Calculated properties

zinc blende GaAs, Cu–B complex (CuGa–BGa) | HSE06 hybrid DFT | net spin magnetic moment ms at defect charge -1 1 μB | net spin magnetic moment ms at defect charge -2 0 μB
fluorite CaF2, La on the Ca site (LaCa) | HSE06 hybrid DFT (remark: the host may rearrange around La_Ca(-1)) | net spin magnetic moment ms at defect charge -1 0 μB
wurtzite AlN, Y–Ga complex (YAl–GaAl) | HSE06 hybrid DFT | net spin magnetic moment ms at defect charge +1 1 μB | net spin magnetic moment ms at defect charge 0 0 μB
B1 MgO, Sc–Al complex (ScMg–AlMg) | HSE06 hybrid DFT | net spin magnetic moment ms at defect charge +2 0 μB | net spin magnetic moment ms at defect charge +1 1 μB
bixbyite Y2O3, H–Si complex (H(i)–Si(Y)) | HSE06 hybrid DFT (remark: Si_Y–H_i(-2) has rearranged away from the named sites) | net spin magnetic moment ms at defect charge -2 0 μB
sapphire (Al2O3), vacancy–Cl complex (VAl–ClO) | HSE06 hybrid DFT (remark: Cl_O–v_Al can rearrange into a lower defect) | net spin magnetic moment ms at defect charge -1 1 μB | net spin magnetic moment ms at defect charge -2 0 μB
HfSiO4 (I41/amd), Ti–Si complex (TiHf–SiHf) | HSE06 hybrid DFT | net spin magnetic moment ms at defect charge +1 1 μB | net spin magnetic moment ms at defect charge 0 0 μB | net spin magnetic moment ms at defect charge -1 1 μB | net spin magnetic moment ms at defect charge -3 1 μB
cubic Sc2O3 (Ia-3), vacancy–Mg complex (VSc–MgSc) | HSE06 hybrid DFT (remark: Mg_Sc–v_Sc(-4) may not be converged) | net spin magnetic moment ms at defect charge -4 0 μB
monoclinic ZrO2 (P21/c), Y–Al complex (YZr–AlZr) | HSE06 hybrid DFT | net spin magnetic moment ms at defect charge -2 0 μB
rutile TiO2, vacancy–F complex (VO–FO) | HSE06 hybrid DFT (remark: sensitive to the host's soft mode; F_O–v_O(+3) may not be converged) | net spin magnetic moment ms at defect charge +3 0 μB
tetragonal SrTiO3, Sc on the Ti site (ScTi) | HSE06 hybrid DFT (remark: sensitive to the host's soft mode; the perfect host can distort, which the reference lacks) | net spin magnetic moment ms at defect charge -1 0 μB
wurtzite GaN (P63mc), F on N's site next to Mg on Ga's site | HSE06 hybrid DFT | net spin magnetic moment ms at defect charge +1 0 μB | net spin magnetic moment ms at defect charge -1 0 μB
4H-SiC (P63mc), O on C's site next to interstitial N | HSE06 hybrid DFT (remark: O_C–N_i(0) can rearrange into a lower defect; O_C–N_i can rearrange into a lower defect) | net spin magnetic moment ms at defect charge 0 1 μB
alpha-quartz SiO2 (P3221), Al on Si's site next to Mg on Si's site | HSE06 hybrid DFT (remark: Al_Si–Mg_Si(-3) may not be converged) | net spin magnetic moment ms at defect charge -3 0 μB
diamond-cubic Ge (Fd-3m), O–F complex (O(i)–F(i)) | HSE06 hybrid DFT | net spin magnetic moment ms at defect charge +1 0 μB | net spin magnetic moment ms at defect charge -1 0 μB